Computed values

Crystal, Method, Remark, Hole barrier from LiI into KDyS2 [eV], Electron barrier from KDyS2 into LiI [eV]
LiI (100)/KDyS2 (10-14) heterojunction, r2SCAN+rVV10 with HSE06 band edges, 4f levels left out, -0.184, 1.62